- K3Tl3MgBr8 in R-3m: r2SCAN+rVV10 shifted to the HSE06 gap n⊥c (λ = 589 nm) 1.86, refractive index at 589 nm for light polarized along c 1.91
- BaZn2Ga2 in P4/nmm: DFT (r2SCAN) electron occupation of the 5p subshell per barium atom 6.0, EF-referenced center of mass of the occupied Ba 5p partial DOS -13.28 eV, electron occupation of the 3d subshell per zinc atom 10, EF-referenced center of mass of the occupied Zn 3d partial DOS -7.27 eV, electron occupation of the 4s subshell per gallium atom 1.6, EF-referenced center of mass of the occupied Ga 4s partial DOS -5.91 eV
- amorphous In75Hf25 oxide: r2SCAN+rVV10 (remark: a learned potential made the glass) k_min(300 K) in the Cahill-Pohl model 0.84 W/m·K, high-temperature limit of the Cahill-Pohl minimum thermal conductivity 0.93 W/m·K, speed of sound (longitudinal) 4.66 km/s, transverse sound velocity 2.30 km/s
- P6422 TaSi2 (10-10) on top of Pm-3m SrTiO3 (110): r2SCAN+rVV10 (remark: this method failed a lab check: work of separation) ideal work of separation 1.95 J/m^2
- La3Ni4Ga2 in C2/m, (100) surface, ending in half a plane of La over Ni: DFT (r2SCAN) specific surface energy 1.07 J/m^2
- Rh3CoNi12 in P4/mmm, Pt_Ni defect (site 2 of 5), with 4.17% platinum: DFT (PBEsol) electronic density of states near the Fermi level (within about 0.4 eV) 1.558 states/eV per atom, spin polarisation near the Fermi level -41.33 %, total spin moment per cell 22.06 μ_B, maximum local spin moment 1.817 μ_B
- RbAgUTe3 in Cmcm: r2SCAN+rVV10 electron occupation of the 4p subshell per rubidium atom 6.0, Rb 4p-band center vs. VBM (occupied states) -11.16 eV, electron occupation of the 4d subshell per silver atom 9.8, Ag 4d-band center vs. VBM (occupied states) -4.19 eV, electron occupation of the 6d subshell per uranium atom 2.5, electron occupation of the 5f subshell per uranium atom 3.0
- TiPt6In in P4/mmm: DFT (r2SCAN) imaginary part of the interband dielectric function at 3 eV 21, imaginary part of the interband dielectric function at 5 eV 5.7
- SrIr2O6 in P-31m, +2.25% axial strain along [0001] at fixed cross-section: DFT (PBEsol) magnetic moment per atom 0.17 μ_B/atom
- Nb5Ir4Ga in P4/mmm: DFT (r2SCAN) ratio of absorption cross-section to particle volume for a small sphere suspended in water at wavelengths of 400 to 700 nm 8.7 μm²/μm³, ratio of absorption cross-section to particle volume for a small sphere suspended in water at wavelengths of 700 to 1350 nm 5.7 μm²/μm³
- MgGaF5 in P212121: DFT (r2SCAN) electron occupation of the 4s subshell per gallium atom 0.4, Ga 4s-band center vs. VBM (occupied states) -5.08 eV, electron occupation of the 4p subshell per gallium atom 0.6, Ga 4p-band center vs. VBM (occupied states) -3.02 eV, electron occupation of the 2p subshell per fluorine atom 5.7, F 2p-band center vs. VBM (occupied states) -1.59 eV
- TbRuGe in Pnma: DFT (r2SCAN) elastic stiffness constant C11 202 GPa, elastic stiffness constant C12 86.9 GPa, elastic stiffness constant C13 90.9 GPa, elastic stiffness constant C22 203 GPa, elastic stiffness constant C23 124 GPa, elastic stiffness constant C33 181 GPa
- La5ZnPb3 in P63/mcm: DFT (r2SCAN) average QTAIM atomic volume of La 26.9 Å3, average QTAIM atomic volume of Zn 26.9 Å3, average QTAIM atomic volume of Pb 43.4 Å3
- Cd3Se2S in Cc, v_Cd defect, site 4a: 0.02 0.42 0.01: hybrid DFT (HSE06) (remark: further charges may be stable) transition level (0/2+) above Ev 0.58 eV, transition level (0/2+) below Ec 1.11 eV, transition level (2-/0) above Ev 0.82 eV, transition level (2-/0) below Ec 0.87 eV
- K3Ge(OH)S3·H2O in P-1, Al_Ge defect: r2SCAN with HSE06 band edges (remark: further charges may be stable) acceptor level (-/0) above Ev 1.75 eV, acceptor level (-/0) below Ec 2.52 eV
- Cs2SnClBr5 in I4mm: DFT (LDA) V/N 31.4 Å^3/atom
- RbLiPtF6 in P312: DFT (r2SCAN) compression modulus 29 GPa
- TaVFe2 in P4/mmm: DFT (r2SCAN) worst-axis ρ0λ 10.8 ×10⁻¹⁶ Ω m², spin polarization of the current 55 %
- Fm-3m CaS (100)/Pm-3m CsPbCl3 (100) heterointerface: r2SCAN+rVV10 with HSE06 band edges valence-band offset (CaS minus CsPbCl3) -0.730 eV, conduction-band offset (CaS minus CsPbCl3) 1.11 eV
- Rb3YAc2O6 in C2/m: DFT (r2SCAN) electron effective mass 0.47 m_0
- C9H9ClCuN5 in P-1: r2SCAN+rVV10 mh* (6° from b*) 7.2 m_0
- WNi6Pt5 in Immm: DFT (r2SCAN) average partial charge on tungsten by Bader partitioning 1.12 e, average partial charge on nickel by Bader partitioning 0.25 e, average partial charge on platinum by Bader partitioning -0.52 e
- Na4MgN in P4/nmm, (103) surface: DFT (r2SCAN) WF 2.70 eV
- MgGa2SnAs4 in I-42m, (110) surface, ending in half a plane of Ga2As2 over MgSnAs2: r2SCAN+rVV10 outward shift δz of outer Ga atoms with respect to mid-slab -0.94 Å, outward shift δz of outer As atoms with respect to mid-slab 0.02 Å